- CrCo<sub>2</sub>NiN [P4/mmm, tetragonal]: DFT (PBEsol) (remark: another spin order may be lower) magnetic moment 4.15 μB/formula unit
- GdAl<sub>2</sub> [Fd-3m, cubic]: DFT-LDA magnetic moment 7.50 μB/formula unit
- BaSr<sub>2</sub>TeO<sub>6</sub> [I-4, tetragonal]: r2SCAN meta-GGA magnetic moment 0.00 μB/formula unit
- Zr<sub>5</sub>CoAu<sub>2</sub> [Pbam, orthorhombic]: r2SCAN meta-GGA magnetic moment 0.00 μB/formula unit
- Zr<sub>3</sub>CrSe<sub>6</sub> [R-3, rhombohedral]: revTPSS (remark: another spin order may be lower) magnetic moment 3.98 μB/formula unit
- SrLaBiCl2 [P3m1]: r2SCAN meta-GGA magnetic moment 0.00 μB/formula unit
- FeAs [P63/mmc]: DFT (PBE) (remark: not the ground state) magnetic moment 1.03 μB/formula unit
- HfCdCl6 [#163]: r²SCAN+rVV10 magnetic moment 0.00 μB/formula unit
- HfSn<sub>2</sub>O<sub>4</sub> [P4<sub>2</sub>/mbc, tetragonal]: r²SCAN+rVV10 magnetic moment 0.00 μB/formula unit
- WReS<sub>3</sub>Se [P3m1, trigonal]: DFT (PBE) magnetic moment 0.35 μB/formula unit
- ScAgGe [P63mc]: BEEF-vdW magnetic moment 0.00 μB/formula unit
- Be<sub>4</sub>Se<sub>3</sub>S [I-42m, tetragonal]: HSE06 hybrid DFT magnetic moment 0.00 μB/formula unit
- MgBr<sub>2</sub> (magnesium bromide) [R-3m, rhombohedral]: r²SCAN+rVV10 magnetic moment 0.00 μB/formula unit
- RbCa<sub>2</sub>Nb<sub>3</sub>O<sub>10</sub> (rubidium calcium niobate) [P4/mmm, tetragonal]: r2SCAN meta-GGA magnetic moment 0.00 μB/formula unit
- Ba<sub>2</sub>FeTaO<sub>6</sub> (barium iron tantalate) [P4/mmm, tetragonal]: revPBE (remark: not the ground state) magnetic moment 4.27 μB/formula unit
- RhCo<sub>2</sub>Al<sub>3</sub> [P4/mmm, tetragonal]: DFT-LDA magnetic moment 0.00 μB/formula unit
- GdRe<sub>2</sub>SiC [Cmcm, orthorhombic]: r2SCAN meta-GGA magnetic moment 0.00 μB/formula unit
- TiTaCN [P4/mmm, tetragonal]: r2SCAN meta-GGA magnetic moment 0.00 μB/formula unit
- AgNbS<sub>2</sub> [P6<sub>3</sub>/mmc, hexagonal]: r²SCAN+rVV10 magnetic moment 0.00 μB/formula unit
- CoGeTe [P2<sub>1</sub>/c, monoclinic]: r2SCAN meta-GGA magnetic moment 0.00 μB/formula unit
- Mn2TiO4 [P-3m1]: r²SCAN+U magnetic moment 0.00 μB/formula unit
- ZnSe [P42/mnm]: r2SCAN meta-GGA magnetic moment 0.00 μB/formula unit
- Al<sub>4</sub>GeC<sub>2</sub> [P2<sub>1</sub>, monoclinic]: r2SCAN meta-GGA magnetic moment 0.00 μB/formula unit
- CaTlP [P4/nmm, tetragonal]: r²SCAN+rVV10 magnetic moment 0.00 μB/formula unit
- TaFe2 [P63/mmc]: r²SCAN0 magnetic moment 4.98 μB/formula unit
- YCoC2 [Amm2]: r2SCAN meta-GGA magnetic moment 0.00 μB/formula unit
- CuHg2GaS4 [I-4]: HSE06 hybrid DFT magnetic moment 0.00 μB/formula unit
- Na<sub>4</sub>NbS<sub>2</sub>F<sub>3</sub> [R3m, rhombohedral]: HSE06+D3 magnetic moment 0.00 μB/formula unit
- Au<sub>2</sub>InSn<sub>2</sub>Si<sub>3</sub> [R-3m, rhombohedral]: r2SCAN meta-GGA magnetic moment 0.00 μB/formula unit
- MnTiCl6 [R-3]: PBE0 (remark: another spin order may be lower) magnetic moment 5.00 μB/formula unit
- CsLaTiO<sub>4</sub> [Pnma, orthorhombic]: r2SCAN meta-GGA magnetic moment 0.00 μB/formula unit
- KPd<sub>3</sub>ZnS<sub>2</sub> [R-3m, rhombohedral]: DFT (PBE) magnetic moment 0.00 μB/formula unit